Simulation summary

At the r²SCAN level, Y3Ni2 in Cmmm shows a colour CIELAB (L*) of 79, a colour CIELAB (a*) of 3, a colour CIELAB (b*) of 2 and a colour CIELAB (C*) of 3.
At the r²SCAN level, monoclinic Au1 Si1 in C2/m, monoclinic shows a colour CIELAB (L*) of 77, a colour CIELAB (a*) of 1, a colour CIELAB (b*) of 0.00 and a colour CIELAB (C*) of 1.
At the r²SCAN level, tetragonal Ca1 Pd4 Sb3 Sr2 in P-4m2, tetragonal shows a colour CIELAB (L*) of 71, a colour CIELAB (a*) of 8, a colour CIELAB (b*) of 10 and a colour CIELAB (C*) of 13.
According to r²SCAN, TiNiIrZn in I-4m2 has a colour CIELAB (L*) of 79, a colour CIELAB (a*) of 0.00, a colour CIELAB (b*) of 1 and a colour CIELAB (C*) of 1.